MACE-MPA-0 (machine-learned potential) predicts that the (100) surface of Ta3Ni4 in I4/mmm (7.8 Å film) has a γ_surf of 2.54 J m⁻².
r²SCAN predicts that the (112) surface of Pt2Zn in P2/m has a γ_surf of 1.56 J m⁻².
r²SCAN predicts that the CdHg2MgTe4(001) surface in I-42m has a γ_surf of 0.14 J m⁻².
r²SCAN predicts that the K3O3N(100) surface in I4cm (terminated by K over O) has a γ_surf of 0.30 J m⁻².